DFT results

smithsonite (zinc carbonate) | rev-vdW-DF2 | cell volume V (hexagonal axes, Z = 6): 285.0 Å³
RhTeCl [C2/m] | r2SCAN+D4 | cell volume V: 281.8 Å³ | number of formula units Z: 4
Ti3NbCN3 [R3m] | GFN1-xTB (tight binding) | cell volume V (hexagonal axes): 212.3 Å³ | number of formula units Z: 3
TlGaF6 [R-3, rhombohedral] | PBEsol | cell volume V (hexagonal axes, Z = 3): 325.7 Å³ | volume per atom: 13.57 Å³